Computed values

Calculations on La₆C₂NS₃ [No. 12] with r2SCAN yield an electric field gradient Vzz at C of 0.43 ×10²¹ V/m², a quadrupole asymmetry parameter for carbon of 0.01, an electric field gradient Vzz at N of 0.33 ×10²¹ V/m², a quadrupole asymmetry parameter for nitrogen of 0.13, an absolute value of the nuclear quadrupole coupling constant of nitrogen of 0.163 MHz and a highest-frequency N NQR line of 0.127 MHz.
Calculations on SrCuNpS₃ [No. 63] with r2SCAN yield an electric field gradient Vzz at Sr of -2.88 ×10²¹ V/m², a quadrupole asymmetry parameter for strontium of 0.98, an absolute value of the nuclear quadrupole coupling constant of strontium of 21.2 MHz, a highest-frequency Sr NQR line of 3.25 MHz, an electric field gradient Vzz at Cu of -1.30 ×10²¹ V/m² and a quadrupole asymmetry parameter for copper of 0.88.
With r2SCAN, we obtain for KGe2N3 [Cmc21] an electric field gradient Vzz at K of 1.81 ×10²¹ V/m², a quadrupole asymmetry parameter for potassium of 0.31, an absolute value of the nuclear quadrupole coupling constant of potassium of 2.63 MHz, a highest-frequency K NQR line of 1.34 MHz, an electric field gradient Vzz at Ge of -7.70 ×10²¹ V/m² and a quadrupole asymmetry parameter for germanium of 0.26.
Calculations on Ba₄Pd₃Cu [No. 25] with r2SCAN yield an electric field gradient Vzz at Cu of 4.65 ×10²¹ V/m², a quadrupole asymmetry parameter for copper of 0.93, an absolute value of the nuclear quadrupole coupling constant of copper of 24.7 MHz and a highest-frequency Cu NQR line of 14.0 MHz.